Mg2PdAu (Fm-3m)
functional: DFT (r2SCAN)
absorptive part of the interband relative permittivity at 3 eV: 6.0
absorptive part of the interband relative permittivity at 5 eV: 2.7

Zr2Pt2Bi (P4/mbm)
functional: DFT (r2SCAN)
absorptive part of the interband relative permittivity at 0.5 eV: 75
absorptive part of the interband relative permittivity at 0.75 eV: 67
absorptive part of the interband relative permittivity at 1 eV: 51
absorptive part of the interband relative permittivity at 1.25 eV: 39
absorptive part of the interband relative permittivity at 1.5 eV: 27
absorptive part of the interband relative permittivity at 2 eV: 23

orthorhombic RhAuZn₆ (Fmmm)
functional: DFT (r2SCAN)
absorptive part of the interband relative permittivity at 3 eV: 12
absorptive part of the interband relative permittivity at 5 eV: 7.0

Y2RhSn (P4/mmm)
functional: DFT (r2SCAN)
absorptive part of the interband relative permittivity at 3 eV: 15
absorptive part of the interband relative permittivity at 5 eV: 8.9

orthorhombic SrAg₃Au (Cmcm)
functional: DFT (r2SCAN)
absorptive part of the interband relative permittivity at 3 eV: 3.8
absorptive part of the interband relative permittivity at 5 eV: 4.0

cubic Co₂Pd (Fd3̄m)
functional: DFT (r2SCAN)
absorptive part of the interband relative permittivity at 0.5 eV: 74
absorptive part of the interband relative permittivity at 0.75 eV: 29
absorptive part of the interband relative permittivity at 1 eV: 22
absorptive part of the interband relative permittivity at 1.25 eV: 21
absorptive part of the interband relative permittivity at 1.5 eV: 14
absorptive part of the interband relative permittivity at 2 eV: 25

monoclinic Y₂Ru₂B₂C (C2/m)
functional: DFT (r2SCAN)
absorptive part of the interband relative permittivity at 3 eV: 13
absorptive part of the interband relative permittivity at 5 eV: 8.2

monoclinic La₆Sb₂Se₃S (C2/m)
functional: r2SCAN+rVV10
absorptive part of the interband relative permittivity at 3 eV: 5.5
absorptive part of the interband relative permittivity at 5 eV: 7.2

tetragonal Ba₂RhAuGa (P4/nmm)
functional: DFT (r2SCAN)
absorptive part of the interband relative permittivity at 0.5 eV: 39
absorptive part of the interband relative permittivity at 0.75 eV: 32
absorptive part of the interband relative permittivity at 1 eV: 30
absorptive part of the interband relative permittivity at 1.25 eV: 28
absorptive part of the interband relative permittivity at 1.5 eV: 19
absorptive part of the interband relative permittivity at 2 eV: 10

orthorhombic Ca₃Pd₂Ag₂ (Cmmm)
functional: DFT (r2SCAN)
absorptive part of the interband relative permittivity at 3 eV: 5.6
absorptive part of the interband relative permittivity at 5 eV: 4.0

monoclinic CaGaGe₃ (P2₁/m)
functional: DFT (r2SCAN)
absorptive part of the interband relative permittivity at 0.5 eV: 4.6
absorptive part of the interband relative permittivity at 0.75 eV: 5.5
absorptive part of the interband relative permittivity at 1 eV: 9.5
absorptive part of the interband relative permittivity at 1.25 eV: 12
absorptive part of the interband relative permittivity at 1.5 eV: 15
absorptive part of the interband relative permittivity at 2 eV: 19

tetragonal NiGe₄ (I4/mmm)
functional: DFT (r2SCAN)
absorptive part of the interband relative permittivity at 0.5 eV: 52
absorptive part of the interband relative permittivity at 0.75 eV: 56
absorptive part of the interband relative permittivity at 1 eV: 60
absorptive part of the interband relative permittivity at 1.25 eV: 42
absorptive part of the interband relative permittivity at 1.5 eV: 35
absorptive part of the interband relative permittivity at 2 eV: 29

tetragonal Ta₃S₂ (I4/mmm)
functional: r2SCAN+rVV10
absorptive part of the interband relative permittivity at 3 eV: 9.0
absorptive part of the interband relative permittivity at 5 eV: 11

orthorhombic Pd₂GeAs (Pmc2₁)
functional: DFT (r2SCAN)
absorptive part of the interband relative permittivity at 3 eV: 14
absorptive part of the interband relative permittivity at 5 eV: 8.2

monoclinic Y₅PdSe₄ (C2/m)
functional: DFT (r2SCAN)
absorptive part of the interband relative permittivity at 3 eV: 3.5
absorptive part of the interband relative permittivity at 5 eV: 6.6

LaPtAl2Si (I4mm)
functional: DFT (r2SCAN)
absorptive part of the interband relative permittivity at 0.5 eV: 20
absorptive part of the interband relative permittivity at 0.75 eV: 29
absorptive part of the interband relative permittivity at 1 eV: 35
absorptive part of the interband relative permittivity at 1.25 eV: 33
absorptive part of the interband relative permittivity at 1.5 eV: 23
absorptive part of the interband relative permittivity at 2 eV: 22

cubic MgZrCuZn (F4̄3m)
functional: DFT (r2SCAN)
absorptive part of the interband relative permittivity at 3 eV: 8.8
absorptive part of the interband relative permittivity at 5 eV: 12

cubic Hf₆TaSn (Pm3̄)
functional: DFT (r2SCAN)
absorptive part of the interband relative permittivity at 3 eV: 14
absorptive part of the interband relative permittivity at 5 eV: 8.0

cubic SrLaMgZn (F4̄3m)
functional: DFT (r2SCAN)
absorptive part of the interband relative permittivity at 3 eV: 6.7
absorptive part of the interband relative permittivity at 5 eV: 3.4

monoclinic Ti₆Rh₂N (P2₁/c)
functional: DFT (r2SCAN)
absorptive part of the interband relative permittivity at 3 eV: 18
absorptive part of the interband relative permittivity at 5 eV: 8.3

orthorhombic Ca₅Mg₂Zn (Pbam)
functional: DFT (r2SCAN)
absorptive part of the interband relative permittivity at 3 eV: 2.9
absorptive part of the interband relative permittivity at 5 eV: 2.7

cubic ZnGa₃ (Pm3̄m)
functional: DFT (r2SCAN)
absorptive part of the interband relative permittivity at 3 eV: 4.6
absorptive part of the interband relative permittivity at 5 eV: 0.96

monoclinic LaRhBi₂ (C2/c)
functional: r2SCAN+rVV10
absorptive part of the interband relative permittivity at 0.5 eV: 48
absorptive part of the interband relative permittivity at 0.75 eV: 34
absorptive part of the interband relative permittivity at 1 eV: 25
absorptive part of the interband relative permittivity at 1.25 eV: 24
absorptive part of the interband relative permittivity at 1.5 eV: 23
absorptive part of the interband relative permittivity at 2 eV: 18

tetragonal Cu₂PdGeSe₄ (I4̄2m)
functional: DFT (r2SCAN)
absorptive part of the interband relative permittivity at 3 eV: 3.8
absorptive part of the interband relative permittivity at 5 eV: 6.2